Simulation summary

- Mg4Au5Sn [#123]: r2SCAN (remark: metallic, and in good metals electrons carry most of the heat) bulk over shear modulus 4.65, longitudinal sound speed 3.25 km/s, transverse sound speed 1.33 km/s, mean sound speed 1.51 km/s, Debye temperature 170 K, minimum lattice thermal conductivity 0.47 W/(m K)
- BaTeO3(0 0 1) surface [#11]: HSE06, as a correction to r2SCAN surface electron affinity by HSE06 1.87 eV, surface ionisation energy by HSE06 5.76 eV
- Cu2GaBS4(1 0 2) surface [#82], outermost layer S, subsurface Cu2GaBS2, from the bulk band edges: HSE06 surface ionization energy 6.1 eV
- β-BiFeO3 [Pnma]: r2SCAN net magnetic moment 0.0 μB per atom [expt.: BiFeO3 (perovskite): saturation moment per atom = 0.01 μB (in a saturating field, 5 K, weak ferromagnetism of canted antiferromagnet, epitaxial film, SQUID magnetometry)]
- ordered Cs0.5Rb0.5H [#160]: r2SCAN mean electron effective mass 0.47 electron masses
- TaSbV2O10 [#38]: PET-OMat-S (machine-learned potential) lowest optical phonon at the zone centre (negative if imaginary) 30.48 cm⁻¹
- Na4In3NpS8 [R-3m]: r2SCAN formation energy -1.3 eV per atom
- Au5In4Ge [#1]: r2SCAN electrons per atom (filled shells, Ge 4s) 1.7, band centre from the Fermi level (filled shells, Ge 4s) -8.26 eV, electrons per atom (filled shells, Ge 4p) 2.7, band centre from the Fermi level (filled shells, Ge 4p) -3.71 eV
- film of Ta (100) on VTc (100): r2SCAN+rVV10 work of separation 5.13 J/m², shortest distance across 2.42 Å, contact potential -0.13 eV
- glassy Hf21.5La10.4Ta2.8O65.4: r2SCAN+rVV10 (remark: a learned potential made the glass) density 8.23 g/cm³
- YAgTe2 [#156]: r2SCAN+rVV10 field gradient Vzz (Ag) -3.23 ×10²¹ V/m², field gradient's asymmetry (Ag) 0.00, field gradient Vzz (Y) 0.86 ×10²¹ V/m², field gradient's asymmetry (Y) 0.00
- CrPt4CoP [#123]: r2SCAN+rVV10 net magnetic moment 0.8 μB per atom
- Hf3Zr2TiSn2 [Fmmm]: r2SCAN calculated band gap 0.0 eV
- Hf2Pb [#194]: r2SCAN bulk modulus 112 GPa
- Zr2N [P-3m1]: PBEsol density of states within about 0.2 eV of the Fermi level 1.011 states/eV per atom, mean Fermi velocity 2.576 10⁵ m/s
- AgC2O2 [#14]: r2SCAN + SOC r2SCAN gap with the coupling 1.62 eV
- LiBSe2 [#122], uniaxial [001] strain of -1%: HSE06 calculated band gap 2.8 eV
- ZnGeAs2 (110) on an AlP (110) substrate: HSE06 (remark: not checked against measurements) valence offset (film less substrate) 1.14 eV, conduction offset (film less substrate) -0.08 eV
- Mn2FeHf3Sb6 [#162]: PBEsol density of states within about 0.4 eV of the Fermi level 0.853 states/eV per atom, spin polarisation near the Fermi level -27.40 %, shear modulus (Hill average) 44.48 GPa, Young's modulus (Hill average) 113.5 GPa, highest zone-centre vibration of the computed cell 232.7 cm⁻¹, largest spin moment on one atom 2.996 μB
- SrP [#189], electrons in the conduction band: HSE06 + SOC highest power factor over relaxation time (300 K) 9.8 ×10¹⁰ W/(m K² s), highest power factor over relaxation time (600 K) 33 ×10¹⁰ W/(m K² s), highest power factor over relaxation time (900 K) 62 ×10¹⁰ W/(m K² s)
- SrGaIrO5 [#15]: r2SCAN electrons per atom (filled shells, O 2p) 5.0, band centre from the valence band top (filled shells, O 2p) -3.69 eV
- Y4Ru2Ag [#166]: PBEsol+DMFT calculated band gap 0.0 eV
- tetragonal double perovskite Sr2CaWO6: r2SCAN hole mass (in the ab plane) 3.5 m_e, hole mass (along c) 16 m_e
- InGa2BAs4(0 1 0) surface [#8], d_slab = 5.9 Å: PBEsol surface ionization energy 5.0 eV